r2SCAN gives CaRhPdAl₅ intermetallic in Imm2 a calculated band gap Eg of 0.00 eV.

HISS predicts that the cobalt vanadium sulfide CoV₂S₆ in C2/m (with the lattice vectors of MnV₂S₆) has a calculated band gap Eg of 0.00 eV.

HSE06 predicts that Ta2O2(Se2O5)(SeO3)2 in Pc has a calculated band gap Eg of 4.12 eV.

MS0 gives TiRuRhAl in F-43m a calculated band gap Eg of 0.32 eV.

HSE06 predicts that the thallium barium selenide Tl₄BaSe₇ in P4/mbm has a calculated band gap Eg of 1.14 eV.

HSE06 predicts that Ce4N2S3 in C2/m has a calculated band gap Eg of 1.07 eV.

HSE06 gives the cesium aluminum oxide CsAlO₂ in Fd3̄m a calculated band gap Eg of 6.14 eV.

HSE06 gives the bismuth rhodium selenide BiRh₂Se₂ in P2₁/m a calculated band gap Eg of 0.00 eV.

HSE06 predicts that CaHfO3 in P4mm has a calculated band gap Eg of 5.17 eV.

HSE06 predicts that the (010) surface of Sr2UCu2S5 in C2/m (5.9 Å film) has a calculated band gap Eg of 1.09 eV.

LDA gives BeCdPb2P4 in I-4 a calculated band gap Eg of 0.00 eV.

HSE06 gives Cs2Ge3Br8 in C2/m a calculated band gap Eg of 3.43 eV.

HSE06 predicts that F₅GaSi in Immm has a calculated band gap Eg of 4.91 eV.

HSE06 gives Cd3Zn2S4Se in R3m a calculated band gap Eg of 1.73 eV.

HSE06 predicts that a random mixed crystal of Mg₀.₈₈₉Zn₀.₁₁₁Se in F4̄3m has a calculated band gap Eg of 3.49 eV.

r2SCAN predicts that AuAg₂Bi₄ intermetallic in C2/m (with the lattice vectors of AuAg₂Sn₄) has a calculated band gap Eg of 0.00 eV.

HSE06 predicts that the cadmium oxide CdO in I4/m has a calculated band gap Eg of 1.59 eV. As measured, CdO (rocksalt, Fm-3m) has a band gap of 0.84 eV (300 K, indirect).

r2SCAN+U+rVV10 predicts that the lithium nickel oxide LiNi₃O₄ in C2/m has a calculated band gap Eg of 0.17 eV.

r2SCAN+rVV10 predicts that Ba₂F₂HgTe₂ in P4̄m2 has a calculated band gap Eg of 1.47 eV.

mBEEF gives B2 MnPd in Pm-3m (remark: not the ground state) a calculated band gap Eg of 0.00 eV. Experiment gives MnPd (P4/mmm) a band gap of 0 eV (metallic, no gap).

r2SCAN gives SnGe5C2 in R3m (+1.5% biaxial strain in the (0001) plane, other dimensions held) a calculated band gap Eg of 0.00 eV.

DD-RSH-CAM with spin-orbit coupling predicts that RbNb3O8 in P21/m has a calculated band gap Eg of 6.60 eV.

DD-RSH-CAM with spin-orbit coupling gives the calcium mercury zinc sulfide CaHgZn₂S₄ in I4̄2m a calculated band gap Eg of 3.23 eV.

HSE06 predicts that the lithium thallium tin bromide LiTl₂SnBr₅ in Cmc2₁ has a calculated band gap Eg of 2.85 eV.

HSE06 predicts that AgTe2F9 in P-1 has a calculated band gap Eg of 5.50 eV.

PBEsol+SOC predicts that ScPt₂Ni intermetallic in I4/mmm has a calculated band gap Eg of 0.00 eV.

r2SCANh gives AgS₁₆Sc₃₁Se₃₂ in C2/m a calculated band gap Eg of 0.96 eV.

optB86b-vdW predicts that 1T-S₂Ti in P3̄m1 has a calculated band gap Eg of 0.00 eV. Measurements on it find a band gap of 0.2 eV (approximate, degenerate semiconductor).

HSE06 gives the lanthanum copper selenide LaCu₃Se₃ in P3̄1m a calculated band gap Eg of 1.84 eV.

HSE06 predicts that CmTi₂O₆ in C2/m has a calculated band gap Eg of 1.48 eV.

HSE06 gives LaLiNdO₆Sb in P1̄ (remark: 4f levels left out) a calculated band gap Eg of 5.96 eV.

r2SCAN predicts that AsBe₂N₃ in Cmc2₁ has a calculated band gap Eg of 4.18 eV.